| crystal | symmetry | method | ⟨ε$_{2}$^inter⟩ (λ = 800–2500 nm) | average 700–1350 nm optical absorption per particle volume for a small spherical nanoparticle in water [μm² per μm³] | average 400–700 nm optical absorption per particle volume for a small spherical nanoparticle in water [μm² per μm³] |
|---|---|---|---|---|---|
| monoclinic Zr$_{6}$P$_{2}$N | C2/m, No. 12 | r²SCAN | 31.9 | 5.3 | 14.5 |
| hexagonal SmRhSn | P-62m, No. 189 | r²SCAN | 18.9 | 5.6 | 12.2 |
| trigonal BSb$_{3}$N | P-3, No. 147 | r²SCAN | 37.8 | 3.2 | 9.8 |